formula; space group; method; result
AsSI; P21/m; MACE-MPA-0+D3(BJ) (machine-learned potential); "unit cell volume 170.6 Å³; number of formula units Z 2"
Li2MgSiTe4; I-4; r2SCAN; "unit cell volume 494.1 Å³; number of atoms in the cell 16"
TiZrSn2S4Se4; C2/m, #12; optB88-vdW; "cell volume V 586.0 Å³; number of formula units Z 2"
ordered SnTe0.75Se0.25; P2/c, #13; r2SCAN+rVV10; cell volume (16 atoms) 486.9 Å³
Zn4Au2Ba; Pnma, #62; r2SCAN; "conventional cell volume (Z = 4) 575.7 Å³; volume per atom 20.56 Å³"
NiTa7; I4/mmm, #139; PET-OMat-S (machine-learned potential); "unit cell volume 278.5 Å³; number of formula units Z 2"
GaInO3; R3m, #160; PBEsol; "unit cell volume (hexagonal axes) 173.7 Å³; number of formula units Z 3; volume per atom 11.58 Å³"
Ni4PtMn; Cmmm, #65; HSE06; "cell volume 151.6 Å³; number of formula units Z 2; volume per atom 12.64 Å³"
CuWTiHf; Imm2, #44; HSE06; "unit cell volume 130.8 Å³; number of formula units Z 2"
Ti2AlC; R3m; HSE06; "unit cell volume (hexagonal axes, Z = 3) 164.4 Å³; volume per atom 13.70 Å³"
Ni12MnGe3; P4/mmm, #123; r2SCAN; "volume of the unit cell 177.4 Å³; number of atoms in the cell 16; volume per atom 11.09 Å³"
CoKS2; R3m, #160; PET-OMat-S (machine-learned potential); "conventional cell volume (hexagonal axes) 224.3 Å³; number of formula units Z 3"
Al6S7; P21/m; MACE-MPA-0 (machine-learned potential); "cell volume V 482.4 Å³; number of atoms in the cell 26"
Ga2Te2Se; Cc, #9; r2SCAN+rVV10; unit cell volume (Z = 4) 587.0 Å³
rutile germanium(IV) oxide; P42/mnm, #136; RPBE; "volume of the unit cell 60.00 Å³; number of formula units Z 2"
PtFeZr2Sb2; I-42d, #122; PBEsol; volume of the conventional unit cell (Z = 4) 474.9 Å³
Ni2LiSi; Fm-3m, #225; r2SCAN+rVV10; conventional cell volume (Z = 4) 163.9 Å³
CsZnSb; P63/mmc; PBE; "cell volume V 226.0 Å³; number of formula units Z 2; volume per atom 37.66 Å³"
VPa2N3; Immm, #71; r2SCAN; unit cell volume (Z = 2) 160.7 Å³
MoRbBr3; C2/c, #15; r2SCAN+U+rVV10; "volume of the conventional unit cell 661.8 Å³; number of atoms in the cell 20"
willemite-II Si3N4; I-43d; PBE; "volume of the conventional unit cell 273.8 Å³; number of formula units Z 4"
α-zirconium; -; PBEsol; cell volume V (2 atoms) 44.97 Å³
SnAg2Se2S; Cmc21, #36; r2SCAN+rVV10; "volume of the unit cell (Z = 4) 624.7 Å³; volume per atom 26.03 Å³"
FeRbSe2; I-4m2, #119; r2SCAN+rVV10; conventional cell volume (Z = 2) 213.6 Å³
Y4Ir2Zn; R-3m; r2SCAN; unit cell volume (hexagonal axes, Z = 3) 483.4 Å³
Ti2ScCa2BaO9; P-3m1, #164; r2SCAN; cell volume V (Z = 1) 187.4 Å³
Al3InN4; R3m, #160; SCAN+rVV10; "volume of the conventional unit cell (hexagonal axes) 277.1 Å³; number of formula units Z 3; volume per atom 11.55 Å³"
Sn2BaTe2S; Imm2, #44; r2SCAN; "cell volume V (Z = 2) 399.0 Å³; volume per atom 33.25 Å³"
Co2SbAsO2; P21, #4; PBEsol; "unit cell volume 147.3 Å³; number of atoms in the cell 12"
Hg2Pb3S5; I4/mmm, #139; HSE06; "unit cell volume 492.1 Å³; number of atoms in the cell 20"
Ag2Sr; Fd-3m, #227; MACE-MPA-0 (machine-learned potential); "volume of the conventional unit cell 605.0 Å³; number of formula units Z 8"
SnAuYb; P-62m, #189; PBE; "cell volume 214.9 Å³; number of formula units Z 3"